Computed values

r2SCAN meta-GGA gives zinc-blende beryllium monosulfide a mass-specific heat capacity at 300 K of 0.890 kJ/(kg K).

r2SCAN meta-GGA gives dimagnesium silicide (Mg2Si) (space group Fm-3m) a mass-specific heat capacity at 300 K of 0.893 kJ/(kg K).

r2SCAN meta-GGA predicts that In3GaP4 (space group P-43m) has a mass-specific heat capacity at 300 K of 0.334 kJ/(kg K).

r2SCAN meta-GGA gives Lu2Sn2O7 (space group Fd-3m) a mass-specific heat capacity at 300 K of 0.311 kJ/(kg K).